Calculated properties

According to r2SCAN+rVV10, SrCaPo2 [R-3m] has a quadrupole coupling size (Ca) of 0.130 MHz, a highest NQR line (Ca) of 0.028 MHz, a field gradient Vzz (Po) of -0.25 ×10²¹ V/m² and a field gradient's asymmetry (Po) of 0.00.